ordered Mg₀.₂₅Hg₀.₂₅Zn₀.₅S (space group #121)
functional: r2SCAN
cell volume: 348.5 Å³
number of atoms in the cell: 16